Simulation summary

the Bethe-Salpeter equation (on r2SCAN's bands) gives magnesium tungstate (P2/c) (gap: G0W0) a Bethe-Salpeter binding energy Eb of the first singlet exciton of 1.374 eV, an E(first bright exciton) − E(S1) of 0.000 meV, an E(first non-dark singlet) − E(S1) of 0.000 meV, a first bright exciton's total oscillator strength of 0.84 per nm³, a polarization-maximized oscillator strength of the lowest bright excitonic transition of 2.5 per nm³ and an E(S1) − E(T1) of 354.6 meV.
the Bethe-Salpeter equation (on r2SCAN's bands) gives Li3MgTaO5 (Cm) a Bethe-Salpeter binding energy Eb of the first singlet exciton of 1.307 eV, an E(first bright exciton) − E(S1) of 0.000 meV, an E(first non-dark singlet) − E(S1) of 0.000 meV, a first bright exciton's total oscillator strength of 0.18 per nm³, a polarization-maximized oscillator strength of the lowest bright excitonic transition of 0.5 per nm³ and an E(S1) − E(T1) of 151.6 meV.
the Bethe-Salpeter equation (on r2SCAN's bands) predicts that bismuth bromide (C2/m) has a Bethe-Salpeter binding energy Eb of the first singlet exciton of 0.440 eV and an E(S1) − E(T1) of 258.5 meV.
the Bethe-Salpeter equation (on r2SCAN's bands) gives K4SeS (P4/mmm) (gap: HSE06) a Bethe-Salpeter binding energy Eb of the first singlet exciton of 0.596 eV, an E(first bright exciton) − E(S1) of 131 meV, an E(first non-dark singlet) − E(S1) of 0.000 meV, a first bright exciton's total oscillator strength of 1.06 per nm³ and a polarization-maximized oscillator strength of the lowest bright excitonic transition of 3.2 per nm³.
the Bethe-Salpeter equation (on r2SCAN's bands) predicts that RbGaF4 (P4/mbm) has a Bethe-Salpeter binding energy Eb of the first singlet exciton of 1.718 eV, an E(first bright exciton) − E(S1) of 392 meV, a first bright exciton's total oscillator strength of 2.57 per nm³, a polarization-maximized oscillator strength of the lowest bright excitonic transition of 3.9 per nm³ and an E(S1) − E(T1) of 250.7 meV.
the Bethe-Salpeter equation (on r2SCAN's bands) gives SrNb2O6 (Pbcn) (gap: G0W0) a Bethe-Salpeter binding energy Eb of the first singlet exciton of 1.157 eV, an E(first bright exciton) − E(S1) of 173 meV, an E(first non-dark singlet) − E(S1) of 97 meV, a first bright exciton's total oscillator strength of 0.30 per nm³, a polarization-maximized oscillator strength of the lowest bright excitonic transition of 0.9 per nm³ and an E(S1) − E(T1) of 108.7 meV.
the Bethe-Salpeter equation (on r2SCAN's bands) gives sulvanite-type copper tantalum selenide a Bethe-Salpeter binding energy Eb of the first singlet exciton of 0.382 eV and an E(S1) − E(T1) of 164.8 meV.
the Bethe-Salpeter equation (on r2SCAN's bands) predicts that Rb3H2(OH) (Pm) has a Bethe-Salpeter binding energy Eb of the first singlet exciton of 1.082 eV, an E(first bright exciton) − E(S1) of 0.000 meV, an E(first non-dark singlet) − E(S1) of 0.000 meV, a first bright exciton's total oscillator strength of 2.68 per nm³ and an E(S1) − E(T1) of 456.8 meV.